zinc beryllium sulfide ZnBeS₂ (space group Pna2₁, No. 33) by r²SCAN (remark: signs depend on the cell's orientation) → second-harmonic coefficient (d33) -7.83 pm/V, second-harmonic coefficient (d32) 3.15 pm/V, second-harmonic coefficient (d31) 2.51 pm/V